Simulation summary

Q: What does r2SCAN give for cubic Nb6FeNi (Pm-3)?
A: The N(E_F) is 0.97 per eV per atom.

Task: estimate the r2SCAN result for Sr2RhRuO6 (R-3).
Answer: energy above hull (E_hull) 0.0 meV/atom, cohesive energy E_c 5.22 eV per atom and ρ 6.50 g/cm^3

Q: What does BEEF-vdW give for cubic Hf6WSi (Pm-3)?
A: The volume per atom is 20.1 Å^3/atom.

Q: What does r2SCAN give for YZrFe4 (F-43m)?
A: The E_form is -0.08 eV per atom.

Task: estimate the r2SCAN result for orthorhombic Nb3NiC (Cmcm).
Answer: elastic constant C11 342 GPa, elastic constant C12 193 GPa, elastic constant C13 162 GPa, elastic constant C22 302 GPa, elastic constant C23 137 GPa and elastic constant C33 409 GPa

Q: What does r2SCAN give for rhombohedral Na3Ir2O6 (R-3)?
A: The volume per atom is 13.1 Å^3/atom.

Task: estimate the r2SCAN+rVV10 with HSE06 band edges result for the RuAl(110) [Pm-3m]/Ca2SnO4(010) [Pbam] interface (remark: this method failed a lab check: a barrier's change between two metals on one substrate).
Answer: n-type Schottky barrier 0.67 eV and p-type Schottky barrier 3.80 eV

Task: estimate the r2SCAN result for tetragonal CrRh4CuIn2 (P4/mmm).
Answer: zz component of the Cr electric-field-gradient tensor in its principal axis system 0.14 ×10²¹ V/m², asymmetry parameter η of the Cr EFG tensor 0.76, Cr quadrupolar coupling constant C_Q (absolute value) 0.508 MHz, highest nuclear quadrupole resonance frequency of chromium 0.277 MHz, zz component of the Rh electric-field-gradient tensor in its principal axis system -2.91 ×10²¹ V/m² and asymmetry parameter η of the Rh EFG tensor 0.99

Q: What does r2SCAN give for tetragonal TiFeCo4Si2 (P4/mmm)?
A: The max. atomic moment is 3.10 μB, the saturation magnetization is 1.03 T, the Fermi-level spin polarization magnitude is 100 % and the ferromagnetic stabilization energy relative to the lowest competing magnetic order is 13 meV per magnetic atom.

Q: What does r2SCAN give for Nb3PdO8 (Cm)?
A: The volume per atom is 15.2 Å^3/atom.

Q: What does r2SCAN give for monoclinic Ca2Pt2InSn3 (Cm)?
A: The maximum ρλ over the transport axes is 25.0 ×10⁻¹⁶ Ω m².

Task: estimate the r2SCAN + SOC result for holes in Pb2ZrTiO6 (R3m).
Answer: maximum S²σ/τ at 300 K 13 ×10¹⁰ W/(m K² s), maximum S²σ/τ at 600 K 34 ×10¹⁰ W/(m K² s) and maximum S²σ/τ at 900 K 52 ×10¹⁰ W/(m K² s)